orthorhombic Sr₄PdAg₃ (Pmm2) by r2SCAN => palladium 4d occupation number per atom 9.7, mean energy of the filled palladium 4d states measured from the Fermi level -2.51 eV, silver 4d occupation number per atom 9.9, mean energy of the filled silver 4d states measured from the Fermi level -5.06 eV
rhombohedral Rb₂PuTa₃O₁₂ (R-3m) by r²SCAN+U => V_zz at the Rb nucleus 0.77 ×10²¹ V/m², Rb-site field-gradient asymmetry parameter 0.00, Rb quadrupolar coupling constant C_Q (absolute value) 2.47 MHz, maximum rubidium nuclear quadrupole resonance (NQR) frequency 1.24 MHz, V_zz at the Ta nucleus 33.3 ×10²¹ V/m², Ta-site field-gradient asymmetry parameter 0.02
Rb2HfCl4Br2 (C2/m), on the lattice of Cs2HfCl4Br2 by LDA => calculated electronic band gap 3.6 eV
tetragonal Sc₂HfRh₅Si₂ (P4/mbm) by r2SCAN => Fermi-level density of states 0.36 per eV per atom
Mg4IrPd3 (P4/mmm) by r2SCAN => electronic density of states N(E_F) with SO coupling 0.28 per eV per atom
K4Tl8La4SeS11 (Pm) by r²SCAN+rVV10 => E_form -1.4 eV per atom
hexagonal TiNbAl (P6₃/mmc) by LDA => density of electronic states g(E) within roughly 0.2 eV on either side of the Fermi level 0.460 states/eV per atom
Ce6Mg23As (Fm-3m) by r2SCAN => V_zz at the As nucleus 0.00 ×10²¹ V/m²
BiYO3 (R-3) by rVV10 => wavenumber of the lowest-lying optical phonon at the Brillouin zone centre (negative if imaginary) 93.45 cm⁻¹
orthorhombic RbHg₂I (Cmcm) by r²SCAN+rVV10 => I quadrupolar coupling constant C_Q (absolute value) 9.28 MHz, maximum iodine nuclear quadrupole resonance (NQR) frequency 2.63 MHz
Ta2NbB4 (Immm) by r2SCAN => electronic density of states N(E_F) with SO coupling 0.25 per eV per atom, atomization energy per atom with SOC 7.44 eV per atom
tetragonal BaFe₂C₂ (I4/mmm) by PBEsol => wavenumber of the lowest-lying optical phonon at the Brillouin zone centre (negative if imaginary) 91.38 cm⁻¹